{"compound": "CaI2 (calcium iodide)", "space_group": "P-3m1", "method": "DFT-r2SCAN", "conventional cell volume (3 atoms) [Å³]": 128.1}
{"compound": "FeBrCl2", "space_group": "Pnnm", "method": "r²SCAN+rVV10", "conventional cell volume [Å³]": 361.6, "number of formula units Z": 4, "volume per atom [Å³]": 22.60}
{"compound": "MgSe2", "space_group": "Pnnm", "method": "DFT-PBEsol", "cell volume V (6 atoms) [Å³]": 136.7}
{"compound": "CaZrP2", "space_group": "R-3m", "method": "DFT-HSE06", "cell volume (hexagonal axes) [Å³]": 253.8, "number of formula units Z": 3}